Computed values

* CaRu4Ge6 [I-42m]: DFT (PBEsol) unit cell volume 379.4 Å³, number of formula units Z 2, volume per atom 17.25 Å³
* Li5Ca2Zr3N7 [R3m]: DFT (r2SCAN) unit cell volume (hexagonal axes) 591.6 Å³, number of atoms in the cell 51, volume per atom 11.60 Å³
* Sc3HfAl8 [P3m1]: r²SCAN+SOC unit cell volume 212.4 Å³, number of atoms in the cell 12
* Mn2SeI2 [I-4m2]: DFT (r2SCAN) unit cell volume 340.5 Å³, number of atoms in the cell 10
* Sr3Hf2(CN2)7 [C2221]: DFT (r2SCAN) unit cell volume 1690 Å³, number of formula units Z 4
* CaYAgS3 [R3m]: DFT (r2SCAN) unit cell volume (hexagonal axes) 840.6 Å³, number of formula units Z 6
* L12 VNi3: DFT (r2SCAN) unit cell volume 43.99 Å³, number of formula units Z 1
* CaHfS3 [R-3]: DFT (r2SCAN) unit cell volume (hexagonal axes) 707.5 Å³, number of atoms in the cell 30
* Gd2S3-type Sc2O3 [Pnma]: rigid-ion Morse (force field) unit cell volume (20 atoms) 224.8 Å³
* Ba2ZrTiS6 [P21/c]: r²SCAN+rVV10 unit cell volume 469.6 Å³, number of formula units Z 2
* Zr3TiBi2Sb2 [P3m1]: r²SCAN-L unit cell volume 200.5 Å³, number of formula units Z 1, volume per atom 25.06 Å³
* Y6Ni2Sn [Immm]: DFT (r2SCAN) unit cell volume 929.2 Å³, number of formula units Z 4, volume per atom 25.81 Å³
* TaSi7C2Ge6 [Imm2]: hybrid DFT (HSE06) unit cell volume (Z = 2) 596.9 Å³
* GaTaO4 [I41/amd]: DFT (r2SCAN) unit cell volume (24 atoms) 264.7 Å³
* In4GaAlSb6 [Cm]: DFT (LDA) unit cell volume 770.0 Å³, number of formula units Z 2
* BaAgAs [P63/mmc]: DFT (LDA) unit cell volume (Z = 2) 155.6 Å³
* Ag3PO4 [R3c]: MACE-MPA-0 (machine-learned potential) unit cell volume (hexagonal axes, 48 atoms) 697.3 Å³
* Ca4Nb4Sn3Ge [Amm2]: DFT (r2SCAN) unit cell volume (24 atoms) 581.4 Å³
* Mn2Co4SnSi [P4/mmm]: DFT (PBE) unit cell volume 98.24 Å³, number of formula units Z 1
* HfZrTiPtAu2Al3 [Pm]: DFT (PBEsol) unit cell volume 155.3 Å³, number of formula units Z 1, volume per atom 17.26 Å³
* Ta3Nb4 [I4/mmm]: MS-B86bl unit cell volume (14 atoms) 249.4 Å³
* AlBN2 [Cm]: r²SCAN+rVV10 unit cell volume 137.8 Å³, number of atoms in the cell 16
* NbCoSi [P-62m]: DFT (LDA) unit cell volume (9 atoms) 115.6 Å³
* ZrNbN2 [P-6m2]: DFT (LDA) unit cell volume 43.53 Å³, number of formula units Z 1, volume per atom 10.88 Å³